[HSEsol] orthorhombic RbCdAs in Cmcm: unit cell volume = 377.9 Å³, number of atoms in the cell = 12
[HSE06] SiC2N4 in Pn-3m: unit cell volume (Z = 2) = 292.2 Å³, volume per atom = 20.87 Å³
[PBEsol] trigonal Cd2Zn2S3Se in P3m1: unit cell volume = 181.5 Å³, number of formula units Z = 1, volume per atom = 22.69 Å³
[r2SCAN+rVV10] monoclinic PdIn2Se4 in P21/c: unit cell volume = 344.8 Å³, number of atoms in the cell = 14, volume per atom = 24.63 Å³
[r2SCAN+rVV10] orthorhombic Ag2S3 in Fdd2: unit cell volume = 892.8 Å³, number of atoms in the cell = 40, volume per atom = 22.32 Å³
[r2SCAN+rVV10] NaCeBr5 in I-4: unit cell volume (Z = 2) = 482.7 Å³, volume per atom = 34.48 Å³
[r²SCAN] PbGe in Pmm2: unit cell volume (Z = 4) = 255.5 Å³
[PBEsol] Cs3RbO2 in R-3m: unit cell volume (hexagonal axes) = 1196 Å³, number of formula units Z = 6, volume per atom = 33.24 Å³